r2SCAN gives LuGe2TaO8 [I-4] a unit-cell volume (24 atoms) of 249.2 Å³ and a volume per atom of 10.39 Å³.